## Na3AuSe2 (R-3c)
GGA-PBEsol results
cell volume V (hexagonal axes): 922.5 Å³
number of formula units Z: 6

## HfC (hafnium carbide) (P63mc, hexagonal)
GGA-PBE results
cell volume V: 125.8 Å³
number of formula units Z: 4

## Y-Sc-Ga compound YScGa6 (P4/mmm, tetragonal)
PET-MAD-S 1.6 (machine-learned potential) results
cell volume V: 144.9 Å³
number of formula units Z: 1
volume per atom: 18.12 Å³

## BaSrCuSb (barium strontium copper antimonide) (F-43m, cubic)
GGA-PBEsol results
cell volume V: 499.3 Å³
number of formula units Z: 4

## Rb2Te3 (rubidium telluride) (Immm, orthorhombic)
r²SCAN+rVV10 results
cell volume V (Z = 2): 390.5 Å³

## Ge1 Si4 Sn1 (I-4m2, tetragonal)
GGA-PBEsol results
cell volume V (Z = 2): 270.8 Å³

## S (Cmme)
optB88-vdW results
cell volume V: 196.6 Å³
number of atoms in the cell: 8

## BaSeO4 (F-43m)
GGA-PBE results
cell volume V (24 atoms): 460.3 Å³

## Au-Ag-Pd-In compound AuAgPd6In4 (P3m1, trigonal)
mBEEF results
cell volume V (12 atoms): 203.2 Å³

## Pb2Ge3 (lead germanide) (Imma, orthorhombic)
DFT-LDA results
cell volume V: 555.1 Å³
number of formula units Z: 4

## B1 Ga1 In4 P6 (Cm, monoclinic)
PET-MAD-S 1.6+D3(BJ) (machine-learned potential) results
cell volume V (Z = 2): 523.0 Å³

## Hf3 O8 Rb2 (C2/m, monoclinic)
HSE06 hybrid DFT results
cell volume V (Z = 4): 916.8 Å³